formula  space group  method  result
As1 Co1 La1  I41md  r2SCAN  conventional cell volume 243.7 Å³; number of formula units Z 4; volume per atom 20.31 Å³
Ge7 Pb1  P-4m2  GFN1-xTB (tight binding)  conventional cell volume 209.4 Å³; number of atoms in the cell 8
Ge4 Y3  Cmcm  r2SCAN+rVV10  conventional cell volume 614.3 Å³; number of formula units Z 4
D019 Mn3Ge  -  PET-OMat-S (machine-learned potential)  conventional cell volume 94.26 Å³; number of atoms in the cell 8